Crystal	Symmetry	Functional	Mean plasma energy ħω_p [eV]
tetragonal NdOs<sub>2</sub>Ir<sub>2</sub>B<sub>4</sub>	No. 81	r²SCAN+rVV10, from the Fermi surface	2.40
trigonal NiAlSi<sub>2</sub>	No. 156	r²SCAN, from the Fermi surface	4.18